[PBEsol+DMFT] TaW4MoN6 (tantalum tungsten molybdenum nitride) (space group P3m1): Sommerfeld constant = 19.27 mJ/(mol K²)
[r2SCAN] Ca-Mg-Al compound Ca2MgAl2 (space group Immm): energy above the hull (EAH) = 73 meV per atom, cohesive energy = 2.80 eV atom⁻¹, density of states at the Fermi energy = 0.51 per eV per atom, γ_band = 6.00 mJ/(mol K²), D_calc = 1.97 g/cm3
[PBEsol] cadmium carbodiimide (CdCN2) (space group C2/m): isotropically averaged linear thermal expansion coefficient (TEC) at 300 K = 10.25 ppm/K, mode-averaged Grüneisen parameter at T = 300 K = 1.254, CP(T = 300 K) = 70.76 J/(mol K), third-law entropy at 298.15 K = 84.60 J/(mol K)
[PET-MAD, harmonic, on a structure that the potential relaxed and DFT didn't] Cu4MoO5 (copper molybdenum oxide) (space group Cm): edge ratio ν_high/ν_low of the lowest-lying vibrational band gap predicted by an ML potential (1 for a gapless spectrum) = 1.26, zero-point energy from a machine-learned potential = 60.6 meV per atom, vibrational entropy at 298 K by a learned potential = 261 J/(mol K)
[r2SCAN] LaRhGeSi (space group P21/m): energy above the hull (EAH) = 0.0 meV per atom, cohesive energy = 5.48 eV atom⁻¹, density of states at the Fermi energy = 0.51 per eV per atom, γ_band = 4.80 mJ/(mol K²), D_calc = 7.18 g/cm3
[r2SCAN] Y-Co-Ir compound Y5Co2Ir (space group I4/mcm): energy above the hull (EAH) = 49 meV per atom, cohesive energy = 4.96 eV atom⁻¹, density of states at the Fermi energy = 0.74 per eV per atom, γ_band = 14.08 mJ/(mol K²), D_calc = 6.85 g/cm3, heat of formation with spin-orbit effects included = -0.307 eV atom⁻¹
[r2SCAN+U] Bi2MnIrO8 (space group Cmmm): energy above the hull (EAH) = 124 meV per atom, density of states at the Fermi energy = 0.23 per eV per atom, γ_band = 6.6 mJ/(mol K²), D_calc = 8.64 g/cm3, heat of formation with spin-orbit effects included = -1.142 eV atom⁻¹
[r2SCAN] Rb3LaF7 (space group Cm): energy above the hull (EAH) = 88 meV per atom, cohesive energy = 4.30 eV atom⁻¹, density of states at the Fermi energy = 0.23 per eV per atom, γ_band = 6.1 mJ/(mol K²), D_calc = 3.70 g/cm3